Compound	Symmetry	Functional	Remark	Result
orthorhombic Sc3AsO7	C2221	r2SCAN	signs depend on the cell's orientation	piezoelectric matrix element d14 (strain-charge form) -0.9 pC/N; piezoelectric matrix element d25 (strain-charge form) -0.6 pC/N; piezoelectric matrix element d36 (strain-charge form) -7.0 pC/N
Mg3ZnO4	P-43m	r2SCAN	signs depend on the cell's orientation	piezoelectric matrix element d14 (strain-charge form) 9.5 pC/N
tetragonal Ag3Ga3SiSe8	P-4	r2SCAN+rVV10 and r2SCAN	signs depend on the cell's orientation	piezoelectric matrix element d14 (strain-charge form) 11.7 pC/N; piezoelectric matrix element d15 (strain-charge form) -4.3 pC/N; piezoelectric matrix element d31 (strain-charge form) 0.4 pC/N; piezoelectric matrix element d36 (strain-charge form) 4.2 pC/N
sulvanite (Cu3VS4)	-	r2SCAN	signs depend on the cell's orientation	piezoelectric matrix element d14 (strain-charge form) -4.6 pC/N
orthorhombic SiO2	C2221	r2SCAN	signs depend on the cell's orientation	piezoelectric matrix element d14 (strain-charge form) 0.3 pC/N; piezoelectric matrix element d25 (strain-charge form) 4.8 pC/N; piezoelectric matrix element d36 (strain-charge form) -1.7 pC/N
orthorhombic LiSi2N3	Cmc21	r2SCAN	signs depend on the cell's orientation	piezoelectric matrix element d15 (strain-charge form) 2.3 pC/N; piezoelectric matrix element d24 (strain-charge form) 0.5 pC/N; piezoelectric matrix element d31 (strain-charge form) 1.6 pC/N; piezoelectric matrix element d32 (strain-charge form) 0.7 pC/N; piezoelectric matrix element d33 (strain-charge form) -2.5 pC/N
triclinic ordered Hf0.875Zr0.125O2	P1	r2SCAN	signs depend on the cell's orientation	piezoelectric matrix element d11 (strain-charge form) 1.4 pC/N; piezoelectric matrix element d12 (strain-charge form) -4.0 pC/N; piezoelectric matrix element d13 (strain-charge form) -2.4 pC/N; piezoelectric matrix element d14 (strain-charge form) 0.1 pC/N; piezoelectric matrix element d15 (strain-charge form) -0.2 pC/N; piezoelectric matrix element d16 (strain-charge form) -0.1 pC/N
wurtzite-stannite Cu2HgGeS4	-	r2SCAN	signs depend on the cell's orientation	piezoelectric matrix element d15 (strain-charge form) 10.2 pC/N; piezoelectric matrix element d24 (strain-charge form) 4.3 pC/N; piezoelectric matrix element d31 (strain-charge form) 1.9 pC/N; piezoelectric matrix element d32 (strain-charge form) 3.3 pC/N; piezoelectric matrix element d33 (strain-charge form) -4.2 pC/N
monoclinic ordered Cd0.5Zn0.5Te	Cm	r2SCAN+rVV10 and r2SCAN	signs depend on the cell's orientation	piezoelectric matrix element d31 (strain-charge form) -1.3 pC/N; piezoelectric matrix element d32 (strain-charge form) 0.2 pC/N; piezoelectric matrix element d33 (strain-charge form) 1.5 pC/N; piezoelectric matrix element d35 (strain-charge form) 0.6 pC/N
monoclinic Ti3SnO8 (titanium tin oxide)	P2	r2SCAN	signs depend on the cell's orientation	piezoelectric matrix element d34 (strain-charge form) -1.3 pC/N; piezoelectric matrix element d36 (strain-charge form) -7.2 pC/N